Simulation summary

When Ag13 Au2 in P-1, triclinic is calculated with r2SCAN meta-GGA, the states at the Fermi level per eV per atom of its element (Ag 4d) is 0.038 and the states at the Fermi level per eV per atom of its element (Au 5d) is 0.067.
We ran r2SCAN meta-GGA on La1 Mg1 Rh1 Sn2 in P4/nmm, tetragonal and found that its electrons per atom (filled shells, La 5d) is 2.1, its band centre from the Fermi level (filled shells, La 5d) is -2.17 eV, its electrons per atom (filled shells, La 4f) is 0.2, its band centre from the Fermi level (filled shells, La 4f) is -1.41 eV, its electrons per atom (filled shells, Rh 4d) is 8.5 and its band centre from the Fermi level (filled shells, Rh 4d) is -2.37 eV.
We ran r2SCAN+rVV10, for the best-conducting or the mean polarisation on In3 Se2 Te2 in R-3m, rhombohedral (remark: above a zero of ε1 at 1.04 eV that is too damped to count) and found that its energy of the lowest plasmon for the best-conducting or the mean polarisation is 14.83 eV.
We ran r2SCAN+rVV10 on the MoO3(100)/cubic PbTiO3(110) interface and found that its work of separation is 0.272 J/m², its shortest distance across is 2.73 Å and its interface dipole is 0.725 eV.